## C6H9BrN2S2 [C2/c, No. 15]
MACE-MPA-0+D3(BJ) (machine-learned potential) results
volume of the unit cell (160 atoms): 1873 Å³

## 1T-Se2Ti
revTPSS results
volume of the unit cell: 65.76 Å³
number of atoms in the cell: 3

## Hf2Ni [I4/mcm, No. 140]
LDA results
volume of the unit cell (12 atoms): 199.9 Å³

## Ba3Au2Hg2Sb4 [P-3m1]
PET-OMAD-S (machine-learned potential) results
volume of the unit cell: 337.0 Å³
number of formula units Z: 1
volume per atom: 30.64 Å³

## AlBGaSb3 [Cm, No. 8]
HSE03 results
volume of the unit cell (12 atoms): 301.2 Å³

## NbBAsO [P4/nmm]
SCAN+rVV10 results
volume of the unit cell: 101.3 Å³
number of atoms in the cell: 8

## As2Ba4BrCl [P2/m, No. 10]
GGA-PBEsol results
volume of the unit cell: 289.3 Å³
number of formula units Z: 1
volume per atom: 36.16 Å³

## Al5Nb [P6322, No. 182]
r²SCAN results
volume of the unit cell (12 atoms): 191.6 Å³
volume per atom: 15.97 Å³

## Ba6S8Zr [Fm-3m, No. 225]
r²SCAN results
volume of the unit cell: 1992 Å³
number of formula units Z: 4
volume per atom: 33.20 Å³

## α-Sm [R-3m]
OFR2 results
volume of the unit cell (hexagonal axes, 9 atoms): 296.6 Å³

## O5SrZr2 [Pnma, No. 62]
r2SCANh results
volume of the unit cell (Z = 4): 473.3 Å³
volume per atom: 14.79 Å³

## Ba5VN5 [C2/m]
r2SCAN+rVV10 results
volume of the unit cell: 1095 Å³
number of atoms in the cell: 44

## Ag3BrS [R32, No. 155]
r²SCAN results
volume of the unit cell (hexagonal axes): 343.4 Å³
number of atoms in the cell: 15

## rhombohedral double perovskite Ba2BiO6Ta
MACE-MPA-0 (machine-learned potential) results
volume of the unit cell (hexagonal axes, 30 atoms): 489.8 Å³
volume per atom: 16.33 Å³

## B2LaLuO6 [P21/c, No. 14]
r²SCAN results
volume of the unit cell (Z = 6): 690.0 Å³

## Sr4CdHgP2As2 [Pm]
MACE-MPA-0 (machine-learned potential) results
volume of the unit cell: 307.0 Å³
number of atoms in the cell: 10